{"formula": "IrSi4P4", "sg": "P1, no. 1", "xc": "r2SCAN", "states at the Fermi level per eV per atom of its element (Ir 5d)": 0.52, "states at the Fermi level per eV per atom of its element (Si 3p)": 0.25, "states at the Fermi level per eV per atom of its element (P 3p)": 0.16}
{"formula": "BaIn2Se2S2", "sg": "Cccm, no. 66", "case": "electrons", "xc": "HSE06 + SOC", "Seebeck coefficient at 300 K (doping 1e+18 per cm³) [μV/K]": -338, "Seebeck coefficient at 300 K (doping 1e+19 per cm³) [μV/K]": -158, "Seebeck coefficient at 300 K (doping 1e+20 per cm³) [μV/K]": -91}
{"formula": "Bi4Sb3Te", "sg": "Pm", "xc": "r2SCAN", "ratio of the second-greatest to the greatest of the three principal plasma energies": 0.79, "share of sunlight that a flat surface absorbs [%]": 13, "plasmonic quality −ε1/ε2 at 1550 nm": 0.00, "reflectance at 1550 nm [%]": 78, "contrast of the reflectance between polarisations at 1550 nm [points]": 11}
{"formula": "Nb3B2(110)/YZn(111) interface", "xc": "r²SCAN+rVV10", "work of separation [J/m²]": 3.69, "shortest distance across [Å]": 2.21, "contact potential [eV]": 0.96}
{"formula": "BaYAgTe3", "sg": "C2/m, no. 12", "xc": "r²SCAN+rVV10", "band centre from the valence band top (filled shells, Te 5s) [eV]": -10.62, "electrons per atom (filled shells, Te 5p)": 4.9, "band centre from the valence band top (filled shells, Te 5p) [eV]": -2.17}
{"formula": "In4NAs3", "sg": "Amm2", "xc": "HSEsol", "lowest optical phonon at the zone centre (negative if imaginary) [cm⁻¹]": 38.22}
{"formula": "yttrium monosilicide(001) slab", "sg": "P2_1/m, no. 11", "case": "outermost layer Y, subsurface Si", "xc": "r2SCAN", "tensile surface stress averaged over directions [N/m]": 0.9}
{"formula": "FePd12Sn3(001) slab", "sg": "P4/mmm, no. 123", "xc": "r2SCAN", "surface energy [J/m²]": 1.50}
{"formula": "Ni5Pd2Pt2", "sg": "C2/m, no. 12", "xc": "r2SCAN", "field gradient Vzz (Pd) [×10²¹ V/m²]": 0.63, "quadrupole coupling size (Pd) [MHz]": 10.0, "highest NQR line (Pd) [MHz]": 2.78}
{"formula": "MnVO4", "sg": "C2/m", "xc": "r²SCAN + SOC", "magnetic anisotropy constant [MJ/m³]": 1.28, "magnetic anisotropy energy [meV per magnetic atom]": 0.57}
{"formula": "Ge5C3", "sg": "R3m, no. 160", "xc": "PET-OMAD-S (machine-learned potential)", "formation energy [eV per atom]": 0.48}
{"formula": "Nb3Pt(111)/hexagonal BN(0001) interface", "xc": "r²SCAN+rVV10", "shortest distance across [Å]": 2.37, "interface dipole [eV]": 0.95}
{"formula": "V3TeI4Cl3", "sg": "Cm, no. 8", "xc": "r²SCAN+U+rVV10", "mean Bader charge (V) [e]": 1.44, "mean Bader charge (Te) [e]": -0.50, "mean Bader charge (I) [e]": -0.46, "mean Bader charge (Cl) [e]": -0.66}
{"formula": "Co2CrOsO6", "sg": "R-3", "xc": "r²SCAN+U", "bulk modulus [GPa]": 206}
{"formula": "LaMgCu2Ga2", "sg": "P-3m1", "xc": "r2SCAN", "shear modulus [GPa]": 45.9, "Young's modulus [GPa]": 116, "Poisson ratio": 0.26, "density [g/cm³]": 6.31, "hydrostatic bulk modulus [GPa]": 81.3, "universal anisotropy index": 0.31}
{"formula": "CaLaFeTiO6", "sg": "Pc, no. 7", "xc": "r²SCAN+U", "Neel temperature [K]": 25, "mean field temperature [K]": 46, "Curie Weiss temperature [K]": -72, "magnon bandwidth [meV]": 6.1, "fastest magnon speed [km/s]": 4.2}
{"formula": "Sc2Mg2Ag3Zn", "sg": "P-4m2, no. 115", "xc": "r2SCAN", "unscreened plasma energy of free electrons [eV]": 4.86, "lowest plasmon [eV]": 11.56, "plasmonic quality −ε1/ε2 at 633 nm": 0.59, "sunlight absorbed by an opaque piece [%]": 35, "daylight through a 10 nm film [%]": 44, "width of hyperbolic range [eV]": 0.00}
{"formula": "Pb2(SeO4)F2", "sg": "C2/c", "case": "electrons", "xc": "HSE06 + SOC", "highest power factor over relaxation time (300 K) [×10¹⁰ W/(m K² s)]": 18, "highest power factor over relaxation time (600 K) [×10¹⁰ W/(m K² s)]": 33, "highest power factor over relaxation time (900 K) [×10¹⁰ W/(m K² s)]": 40}
{"formula": "SnNbS2", "sg": "P6_3/mmc, no. 194", "xc": "r2SCAN", "remark": "without LO-TO splitting", "highest zone-center phonon [cm⁻¹]": 418}
{"formula": "AlGaN2(10-10) with a ScRe2 overlayer", "xc": "r2SCAN", "interface energy [J/m²]": 0.95}
{"formula": "Cs2NaVCl6", "sg": "Fm-3m, no. 225", "xc": "r²SCAN+U+rVV10", "isochoric specific heat at 298 K [J/(g K)]": 0.429}
{"formula": "magnesium zirconate", "sg": "R3c, no. 161", "xc": "HSE06", "calculated least direct gap [eV]": 6.53, "calculated band gap with spin-orbit coupling [eV]": 6.49, "density [g/cm³]": 4.75, "energy above competing phases [meV/atom]": 42}
{"formula": "Mg3Y3Zn2Al", "sg": "P-62m", "xc": "PBEsol", "lowest optical phonon at the zone centre (negative if imaginary) [cm⁻¹]": 96.08, "resistivity from phonons at 300 K (in the basal plane) [μΩ cm]": 113.6, "resistivity from phonons at 300 K (along c) [μΩ cm]": 23.59, "electron-phonon coupling constant λ": 0.331, "electrons' mean free path at 300 K [nm]": 5.014}
{"formula": "Mn9Co4Po3", "sg": "Cmmm", "case": "double counting: fixed, kelvin: 600", "xc": "r²SCAN+DMFT at 600 K with a fixed double counting", "magnetic ions' share of the states at the poorer edge of the gap by DMFT, taken as 0 if there is no gap or a wide band sets it [%]": 0.00}
{"formula": "LaCuSe2", "sg": "P2_1/c, no. 14", "case": "for T = 300 K", "xc": "r2SCAN", "frequency below which heat is carried in 100 nm grains (50%) [cm-1]": 38, "frequency below which heat is carried in 100 nm grains (90%) [cm-1]": 112}
{"formula": "Au2Ni3AgIn2", "sg": "C222, no. 21", "xc": "SevenNet-l3i5 (machine-learned potential)", "lowest optical phonon at the zone centre (negative if imaginary) [cm⁻¹]": 47.05}
{"formula": "Y6Ge2Te3Se", "sg": "C2/m, no. 12", "xc": "r²SCAN+rVV10", "unscreened plasma energy of free electrons [eV]": 3.54, "least unscreened plasma energy over polarisations [eV]": 3.03, "lowest plasmon [eV]": 1.08, "width of clear window above plasmon [eV]": 0.00, "sunlight absorbed by an opaque piece [%]": 63, "daylight through a 10 nm film [%]": 45}
{"formula": "Hf2ZrB4", "sg": "Immm, no. 71", "case": "spin-orbit: if heavy", "xc": "Ziman's formula (on r²SCAN's electron-phonon coupling, with PBEsol's spin-orbit correction)", "rise of the phonon-limited resistivity with temperature at 300 K in r2SCAN, with any correction for spin-orbit coupling [% per K]": 0.448}
{"formula": "amorphous Si-Y-O-N (cation ratio Si:Y = 72:28, N/(N+O) = 0.23)", "xc": "r²SCAN+rVV10", "remark": "a learned potential made the glass; this method failed its lab check; its conductivities tend to be low", "Allen-Feldman thermal conductivity (600 K) [W/(m K)]": 0.971}
{"formula": "C10H12ClN3O", "sg": "P-1", "xc": "r²SCAN+rVV10", "mean Bader charge (C) [e]": 0.38, "mean Bader charge (H) [e]": 0.18, "mean Bader charge (O) [e]": -1.26, "mean Bader charge (N) [e]": -1.32, "mean Bader charge (Cl) [e]": -0.78}
{"formula": "Au4MoTe4", "sg": "P2_1, no. 4", "xc": "r²SCAN+rVV10", "magnetic moment [μB per atom]": 0.00}
{"formula": "Ca4IrO6", "sg": "R-3c, no. 167", "case": "O 1s core level, reference: IrO2, in space group 136", "xc": "r2SCAN", "binding energy from the Fermi level [eV]": 528.71, "binding energy shift [eV]": -1.29, "initial state part of the shift [eV]": -1.74, "screening part of the shift [eV]": 0.45}